DFT results

* Ni3Bi2S2 (Pmmn): r2SCAN volume of the unit cell (14 atoms) 255.2 Å³, volume per atom 18.23 Å³
* GaHg₂CuTe₃S (No. 8): r2SCAN volume of the unit cell 460.3 Å³, number of atoms in the cell 16
* HgCd₃SSe₃ (No. 6): HSE06 volume of the unit cell (8 atoms) 226.2 Å³
* Mo₃WN₄ (No. 164): PBE volume of the unit cell 81.02 Å³, number of formula units Z 1